We ran PBEsol on BiCl<sub>6</sub>InRb<sub>2</sub> in R3, rhombohedral and found that its elastic constant C13 is 14.15 GPa, its elastic constant C33 is 15.49 GPa, its elastic constant C44 is 8.05 GPa, its Poisson's ratio (Hill average) is 0.362, its longitudinal speed of sound in a polycrystal is 2.603 km/s and its transverse speed of sound in a polycrystal is 1.210 km/s.

When CsS<sub>2</sub>Sc in P6<sub>3</sub>/mmc, hexagonal is calculated with HSE06, the lowest optical phonon at the zone centre (negative if imaginary) is 47.78 cm⁻¹.

When Al<sub>3</sub>CoTa<sub>2</sub> in R-3m, rhombohedral is calculated with HISS+SOC (remark: doubtful: the run may have ended in a false, metastable or unconverged electronic or spin state), the density of states within about 0.4 eV of the Fermi level is 0.260 states/eV per atom.

We ran r2SCAN on Mg3IrCu2 in P-3m1 and found that its bulk modulus is 99 GPa.

When BaO<sub>6</sub>P<sub>2</sub> in C2/c, monoclinic (at the lattice parameters of BaAs<sub>2</sub>O<sub>6</sub>) is calculated with N12, the theoretical smallest direct gap is 4.748 eV.

When the Sr<sub>K</sub> defect (8-fold site) in K<sub>2</sub>P<sub>3</sub> in Fddd, orthorhombic (sublattice concentration 1/16) is calculated with r2SCAN, the substitution energy is -0.11 eV.

When CsScNpS5 in Cmcm is calculated with r²SCAN+rVV10, the nearest neighbours (S–S) is 2.08 Å, the nearest neighbours (Sc–S) is 2.56 Å, the nearest neighbours (Np–S) is 2.75 Å and the nearest neighbours (Cs–S) is 3.49 Å.

When Ta<sub>3</sub>W<sub>2</sub> in I4/mmm, tetragonal is calculated with r2SCAN, the resistivity times mean free path along worst axis is 9.74 ×10⁻¹⁶ Ω m².

When Br<sub>6</sub>CdCsU in P312, trigonal is calculated with HSE06, the sizes of the largest moments within atomic spheres (U) is 2.79 μB.

When AlO<sub>3</sub>Y in Pmc2<sub>1</sub>, orthorhombic is calculated with r2SCAN (remark: signs depend on the cell's orientation), the piezoelectric stress coefficient (e15) is 0.42 C/m², the piezoelectric stress coefficient (e24) is 0.83 C/m², the piezoelectric stress coefficient (e31) is -0.16 C/m², the piezoelectric stress coefficient (e32) is 0.90 C/m² and the piezoelectric stress coefficient (e33) is 2.64 C/m².

We ran r2SCAN on Ga<sub>3</sub>La<sub>2</sub>MgZn<sub>4</sub> (001) in P-4m2, tetragonal (terminated by half a layer of Zn over La) and found that its work function is 3.69 eV.

When F<sub>O</sub>-F<sub>O</sub> in α-Al<sub>2</sub>O<sub>3</sub> is calculated with HSE06, the transition level above valence band (+2/0) is 6.60 eV, the transition level below conduction band (+2/0) is 1.51 eV, the transition level above valence band (0/-2) is 7.74 eV and the transition level below conduction band (0/-2) is 0.36 eV.

We ran r²SCAN+U on RaCe2Mn2O7 in I4/mmm and found that its formation energy is -2.96 eV/atom.

We ran HSE06+SOC on CB electrons in H<sub>8</sub>Mg<sub>2</sub>Na<sub>2</sub>Ru in Pbam, orthorhombic and found that its highest power factor over relaxation time (300 K) is 13 ×10¹⁰ W/(m K² s), its highest power factor over relaxation time (600 K) is 30 ×10¹⁰ W/(m K² s) and its highest power factor over relaxation time (900 K) is 49 ×10¹⁰ W/(m K² s).

We ran r2SCAN on DyInMg (10-10) in P-62m, hexagonal (terminated by In over Dy) and found that its work function is 4.00 eV.

When p-type transport in cubic Br<sub>3</sub>CsSn in Pm-3m, cubic is calculated with HSE06+SOC, the highest power factor over relaxation time (with a coefficient of at least 100 microvolt per K, 900 K) is 4.6 ×10¹⁰ W/(m K² s).

We ran r²SCAN+rVV10 on Ra2OAtF in C2/m and found that its theoretical band gap is 2.63 eV.

We ran r2SCAN on Sb<sub>3</sub>Te<sub>2</sub> in P-3m1, trigonal and found that its magnetic moment is 0.00 μB/atom.

We ran r²SCAN with hybrid band edges on a-Sc<sub>0.8</sub>Ba<sub>0.2</sub>O<sub>1.4</sub>/GaN (remark: a learned potential made the glass) and found that its hole barrier is 0.641 eV.

We ran r2SCAN on Na<sub>3</sub>O<sub>5</sub>Tc in P3<sub>1</sub>21, trigonal and found that its electron effective mass is 9.40 m_e.

When a slab cut parallel to the (001) plane of EuO<sub>4</sub>V (ca. 11 Å thick) is calculated with PBEsol, the work function is 6.81 eV.

We ran r2SCAN on the (001) surface of K2SrCu(NO2)6 in Fmmm (ending in 2 O over SrCuN4O4, from the bulk band edges) and found that its surface electron affinity is 4.55 eV.

When La-Al-O-N glass (cation ratio La:Al = 52:48, N/(N+O) = 0.18) is calculated with r²SCAN with HSE06's shift (remark: a learned potential made the glass), the theoretical Tauc gap is 3.978 eV and the refractive index at 633 nm is 1.999.

We ran r2SCAN on tin replacing silicon at the interface between type-B NiSi<sub>2</sub>(111) and Si(111) (sheet concentration of 1.95×10¹⁴ atoms/cm²) (remark: an idealized interface; this method failed its lab check) and found that its electron barrier is 0.59 eV and its hole barrier is 0.19 eV.

We ran OFR2 on AlCu<sub>4</sub>Lu<sub>5</sub> in P4/mmm, tetragonal and found that its density of states within about 0.2 eV of the Fermi level is 0.576 states/eV per atom.

We ran r2SCAN on MgAu14Zn in P4/mmm and found that its interband ε2 (0.5 eV) is 74, its interband ε2 (0.75 eV) is 28, its interband ε2 (1 eV) is 13, its interband ε2 (1.25 eV) is 7.6, its interband ε2 (1.5 eV) is 5.2 and its interband ε2 (2 eV) is 3.0.

When Al<sub>8</sub>InLa<sub>3</sub> in R3m, rhombohedral is calculated with r2SCAN, the density is 4.73 g/cm³.

When AgCd<sub>2</sub>Se<sub>4</sub>Tl in I-42m, tetragonal is calculated with PBEsol, the lowest optical phonon at the zone centre (negative if imaginary) is 33.59 cm⁻¹, the mean lattice thermal conductivity at 300 K is 2.826 W/(m K), the lattice thermal conductivity across the c axis at 300 K is 2.794 W/(m K), the lattice thermal conductivity along the c axis at 300 K is 2.888 W/(m K) and the mean lattice thermal conductivity at 300 K with a single isotope of each element is 2.844 W/(m K).

When BaS<sub>4</sub>Tm<sub>2</sub> in Pnma, orthorhombic is calculated with r²SCAN+rVV10, the bulk over shear modulus is 1.82, the longitudinal sound speed is 4.59 km/s, the transverse sound speed is 2.58 km/s, the mean sound speed is 2.87 km/s, the Debye temperature is 294 K and the minimum lattice thermal conductivity is 0.64 W/(m K).

We ran r2SCAN on Ge<sub>3</sub>Y in Cmcm, orthorhombic ((100) plane strained biaxially by +2%) and found that its density of states within about 0.2 eV of the Fermi level is 0.301 states/eV per atom, its energy relative to the unstrained cell is 8.029 meV/atom and its mean in-plane stress, positive in tension is 3.079 GPa.

When K<sub>2</sub>Se<sub>2</sub> in P-62m, hexagonal is calculated with r²SCAN+rVV10 and r²SCAN, the electron Frohlich coupling is 2.35, the electron polaron binding is 49 meV, the electron polaron mass is 0.80 m_e, the hole Frohlich coupling is 3.80, the hole polaron binding is 79 meV and the hole polaron mass is 4.0 m_e.

When AuCs<sub>3</sub>FH in P2<sub>1</sub>/m, monoclinic is calculated with r²SCAN+rVV10, the electron mass (along b) is 0.36 m_e, the electron mass (normal to the ab plane) is 0.84 m_e and the electron mass (along a) is 1.0 m_e.